YReOs2Si2 (Cmmm, #65) / DFT-PBE / volume of the unit cell: 198.2 Å³ / number of atoms in the cell: 12
SrGeO3 (Pm-3m, #221) / r²SCAN+D4 / unit cell volume: 54.65 Å³ / number of formula units Z: 1
Al2PSb (P3m1, #156) / revTPSS / unit cell volume: 98.90 Å³ / number of formula units Z: 1
rhombohedral LaGaO3 / DFT-PBE / volume of the conventional unit cell (hexagonal axes): 364.8 Å³ / number of atoms in the cell: 30
CaTiF6 (R-3) / DFT-r2SCAN / cell volume (hexagonal axes, 24 atoms): 370.6 Å³
Pd8Zn2P (C2/m, #12) / DFT-r2SCAN / unit-cell volume: 324.6 Å³ / number of atoms in the cell: 22
Tl2ZrO3 (Pnma, #62) / DFT-r2SCAN / volume of the conventional unit cell: 531.4 Å³ / number of formula units Z: 4
ZnPSeS2 (C2/m, #12) / r²SCAN+D3(BJ) / volume of the conventional unit cell: 417.5 Å³ / number of formula units Z: 4
ZrPtBi (F-43m) / DFT-r2SCAN / conventional cell volume (12 atoms): 282.1 Å³ / volume per atom: 23.51 Å³
YPtIn2 (Cmcm) / DFT-r2SCAN / unit cell volume (Z = 4): 351.8 Å³
Sn8Bi2AsP3 (Pm, #6) / MACE-MPA-0 (machine-learned potential) (remark: doubtful: it relaxed to a cell whose proportions differ from the given one's by over 8%) / conventional cell volume (14 atoms): 370.4 Å³
B20 RuGe (P213) / revPBE / volume of the conventional unit cell (Z = 4): 118.6 Å³ / volume per atom: 14.82 Å³
Bi2MgTe4 (R-3m) / r²SCAN+rVV10 / cell volume V (hexagonal axes): 686.3 Å³ / number of formula units Z: 3 / volume per atom: 32.68 Å³
Ge3Si (P3m1) / PET-MAD-S 1.6 (machine-learned potential) / conventional cell volume: 88.53 Å³ / number of formula units Z: 1
alpha-SrAl2O4 / r²SCANh / volume of the conventional unit cell (Z = 4): 381.1 Å³
PdZnSb2 (P-3m1, #164) / DFT-r2SCAN / unit cell volume: 86.21 Å³ / number of formula units Z: 1